Calculations on SbS2 in P21 with r2SCAN+rVV10 yield a lattice thermal conductivity κ<sub>a</sub> at 300 K from r2SCAN BTE calculations of 1.18 W m⁻¹ K⁻¹, a b-axis lattice thermal conductivity at 300 K from the Boltzmann transport equation with r2SCAN of 0.99 W m⁻¹ K⁻¹, a κ<sub>ph</sub> ∥ c (300 K, BTE, r2SCAN) of 1.86 W m⁻¹ K⁻¹, a r2SCAN BTE mean free path Λ<sub>50</sub> at 50% thermal conductivity accumulation at 300 K of 28.7 nm, an isotopically pure average lattice thermal conductivity at 300 K (r2SCAN, BTE) of 1.34 W m⁻¹ K⁻¹ and a proportion of heat-carrying phonon scattering due to four-phonon interactions in an r2SCAN BTE calculation at 300 K of 8.0 %.
With r2SCAN+rVV10, we obtain for Ni<sub>3</sub>PtTe<sub>8</sub> in No. 12 a DOS(E<sub>F</sub>) (with SOC) of 0.53 per eV per atom.
With r2SCAN+rVV10, we obtain for GaTe in No. 166 (at a temperature of 600 K) a κ<sub>ph</sub> of 4.3 W m⁻¹ K⁻¹, a lattice thermal conductivity κ<sub>pure</sub> of isotopically pure material of 4.4 W m⁻¹ K⁻¹, a lattice thermal conductivity including grain-boundary scattering (100 nm grains) of 2.8 W m⁻¹ K⁻¹, a lattice contribution to the thermal diffusivity of 3.2 mm²/s, a heat capacity at constant volume (C<sub>v</sub>) of 1.35 MJ/(m³ K) and a C<sub>v</sub>-weighted anharmonic phonon linewidth as % of frequency of 1.8.
With r2SCAN+rVV10, we obtain for Ba<sub>6</sub>Br<sub>3</sub>HSi<sub>2</sub> in No. 12 an energy spacing of the two uppermost valence bands of 0.23 eV.
With r2SCAN+U+rVV10 shifted to the HSE06 gap, we obtain for Cl<sub>6</sub>NaRb<sub>2</sub>Ti in No. 12 a static refractive index n(0) of 1.69, an electronic dielectric constant of 2.86, a 589 nm refractive index of 1.72, a birefringence Δn at long wavelengths of 0.014, an optical anisotropy Δn (589 nm) of 0.017 and a reciprocal dispersive power of 31.
With r2SCAN + SOC, we obtain for As<sub>4</sub>CdGa<sub>4</sub>Se in No. 160 (remark: The undoped crystal's own electrons and holes change the coefficient by 10 μV/K or more up to 10¹⁸ per cm³ at 900 K, and the second set's often at heavier doping and lower temperature too. Those values hang on the gap, and on giving electrons and holes the same relaxation time. r2SCAN usually makes a gap too narrow. HSE06 gives these bands a gap of 1.04 eV) an intrinsic Seebeck coefficient at 600 K of -449 uV/K and an intrinsic Seebeck coefficient at 900 K of -310 uV/K.
With r2SCAN, we obtain for Fe<sub>2</sub>GaGe<sub>3</sub>La<sub>2</sub> in No. 1 a net magnetization of 0.00 μB per atom.
With r2SCAN, we obtain for La<sub>2</sub>PdS<sub>5</sub>Zr in No. 36 a La 5d electron count per atom (filled states) of 1.8, a La 4f electron count per atom (filled states) of 0.2, a band center ε_4f − E<sub>F</sub> of occupied La states of -2.71 eV, a Pd 4d electron count per atom (filled states) of 9.1, a band center ε_4d − E<sub>F</sub> of occupied Pd states of -3.03 eV and a Zr 4d electron count per atom (filled states) of 2.8.
Calculations on AuSeTl in No. 51 with r2SCAN+rVV10 yield a volume per atom of 27.2 A^3/atom.
Calculations on AgAuSn8 in C222 with HSE12s yield a calculated E<sub>gap</sub> of 0.00 eV.
Calculations on L12 Ni<sub>3</sub>Sn with r2SCAN+rVV10 yield an electronic DOS in a window of about ±0.4 eV centered on the Fermi energy of 0.761 states/eV per atom.
With HSE06, we obtain for MoO<sub>6</sub>Ta<sub>2</sub> in No. 162 a calculated direct band gap of 1.26 eV.